| formula | symmetry | method | result |
|---|---|---|---|
| Cu₃MoS₄ | P4̄3m | r2SCAN | Cu-site V_zz -2.19 ×10²¹ V/m²; EFG asymmetry parameter η at the Cu site 0.00; absolute value of the nuclear quadrupole coupling constant of copper 11.6 MHz; max. NQR freq. (Cu) 5.82 MHz; Mo-site V_zz 0.00 ×10²¹ V/m²; S-site V_zz -0.76 ×10²¹ V/m² |
| H₂NpO₆Y | P1̄ | r2SCAN | Y-site V_zz -7.22 ×10²¹ V/m²; EFG asymmetry parameter η at the Y site 0.88; Np-site V_zz -63.9 ×10²¹ V/m²; EFG asymmetry parameter η at the Np site 0.38; H-site V_zz 4.04 ×10²¹ V/m²; EFG asymmetry parameter η at the H site 0.05 |
| Ga₂Pt₂Y | I4/mmm | r2SCAN | Y-site V_zz 9.49 ×10²¹ V/m²; EFG asymmetry parameter η at the Y site 0.00; Ga-site V_zz -2.88 ×10²¹ V/m²; EFG asymmetry parameter η at the Ga site 0.00; absolute value of the nuclear quadrupole coupling constant of gallium 11.9 MHz; max. NQR freq. (Ga) 5.96 MHz |
| ZrO2 | Pnma | r2SCAN | Zr-site V_zz -1.44 ×10²¹ V/m²; EFG asymmetry parameter η at the Zr site 0.18; absolute value of the nuclear quadrupole coupling constant of zirconium 6.11 MHz; max. NQR freq. (Zr) 1.82 MHz |
| AgAu₄In | C2/m | r2SCAN | Ag-site V_zz 3.26 ×10²¹ V/m²; EFG asymmetry parameter η at the Ag site 0.27; In-site V_zz -0.87 ×10²¹ V/m²; absolute value of the nuclear quadrupole coupling constant of indium 16.3 MHz; max. NQR freq. (In) 2.71 MHz |
| Cl₈Cu₂MnRb | P1̄ | r2SCAN+U+rVV10 | Rb-site V_zz 3.33 ×10²¹ V/m²; EFG asymmetry parameter η at the Rb site 0.44; absolute value of the nuclear quadrupole coupling constant of rubidium 10.8 MHz; max. NQR freq. (Rb) 5.54 MHz; Cu-site V_zz -18.3 ×10²¹ V/m²; EFG asymmetry parameter η at the Cu site 0.83 |
| Cs2BrClF8 | Immm | r2SCAN | Cs-site V_zz -4.09 ×10²¹ V/m²; EFG asymmetry parameter η at the Cs site 0.69; absolute value of the nuclear quadrupole coupling constant of cesium 0.339 MHz; max. NQR freq. (Cs) 0.069 MHz; Br-site V_zz -156 ×10²¹ V/m²; EFG asymmetry parameter η at the Br site 0.01 |
| Na₃PSSe₃ | R3c | r2SCAN | Na-site V_zz -0.85 ×10²¹ V/m²; EFG asymmetry parameter η at the Na site 0.27; absolute value of the nuclear quadrupole coupling constant of sodium 2.14 MHz; max. NQR freq. (Na) 1.08 MHz; P-site V_zz -0.98 ×10²¹ V/m²; EFG asymmetry parameter η at the P site 0.00 |
| BaO₉TeW₂ | Pnma | r2SCAN | Ba-site V_zz -5.79 ×10²¹ V/m²; EFG asymmetry parameter η at the Ba site 0.81; absolute value of the nuclear quadrupole coupling constant of barium 33.0 MHz; max. NQR freq. (Ba) 18.2 MHz; Te-site V_zz -43.6 ×10²¹ V/m²; EFG asymmetry parameter η at the Te site 0.29 |
| MgRh5In4 | P4/mmm | r2SCAN | Mg-site V_zz 0.24 ×10²¹ V/m²; EFG asymmetry parameter η at the Mg site 0.00; absolute value of the nuclear quadrupole coupling constant of magnesium 1.16 MHz; max. NQR freq. (Mg) 0.349 MHz |
| CoRh₂Zn | P4/mmm | r2SCAN | Zn-site V_zz -0.76 ×10²¹ V/m²; EFG asymmetry parameter η at the Zn site 0.00; absolute value of the nuclear quadrupole coupling constant of zinc 2.25 MHz; max. NQR freq. (Zn) 0.674 MHz |
| CaK₂NpTe₄ | P2/m | r2SCAN+rVV10 | Ca-site V_zz 0.43 ×10²¹ V/m²; EFG asymmetry parameter η at the Ca site 0.15; absolute value of the nuclear quadrupole coupling constant of calcium 0.424 MHz; max. NQR freq. (Ca) 0.091 MHz |
| Ga₂RhY₅ | Pbam | r2SCAN | Rh-site V_zz -14.8 ×10²¹ V/m²; EFG asymmetry parameter η at the Rh site 0.24; Ga-site V_zz 5.94 ×10²¹ V/m²; EFG asymmetry parameter η at the Ga site 0.04; absolute value of the nuclear quadrupole coupling constant of gallium 24.5 MHz; max. NQR freq. (Ga) 12.3 MHz |
| Cl₂GdH | P6₃/mmc | r2SCAN+rVV10 | Gd-site V_zz 12.8 ×10²¹ V/m²; EFG asymmetry parameter η at the Gd site 0.00; absolute value of the nuclear quadrupole coupling constant of gadolinium 393 MHz; max. NQR freq. (Gd) 196 MHz; H-site V_zz -0.54 ×10²¹ V/m²; EFG asymmetry parameter η at the H site 0.00 |
| Ag₂O₁₂P₄Sr | P4/nbm | r2SCAN | Ag-site V_zz 9.05 ×10²¹ V/m²; EFG asymmetry parameter η at the Ag site 0.71; Sr-site V_zz 0.88 ×10²¹ V/m²; EFG asymmetry parameter η at the Sr site 0.00; absolute value of the nuclear quadrupole coupling constant of strontium 6.49 MHz; max. NQR freq. (Sr) 1.08 MHz |
| ullmannite-type IrSbSe | P2₁3 | r2SCAN | Sb-site V_zz 42.4 ×10²¹ V/m²; EFG asymmetry parameter η at the Sb site 0.00; absolute value of the nuclear quadrupole coupling constant of antimony 557 MHz; max. NQR freq. (Sb) 167 MHz; Se-site V_zz 3.78 ×10²¹ V/m²; EFG asymmetry parameter η at the Se site 0.00 |
| IInMgO₆ | P3̄1c | r2SCAN | O-site V_zz 14.0 ×10²¹ V/m²; EFG asymmetry parameter η at the O site 0.69; absolute value of the nuclear quadrupole coupling constant of oxygen 8.67 MHz; max. NQR freq. (O) 2.42 MHz |